Task: estimate the PET-MAD, harmonic, at constant volume, on a structure that the potential relaxed and DFT didn't result for the copper cobalt selenide Cu2CoSe3 [#194].
Answer: harmonic heat capacity at 298 K by a learned potential 140.4 J/(mol K)

Q: What does a learned potential, harmonic, at constant volume, on a structure that the potential relaxed and DFT didn't give for the titanium beryllium carbide Ti2Be2C3 [#166]?
A: The harmonic heat capacity at 298 K by a learned potential is 105.0 J/(mol K).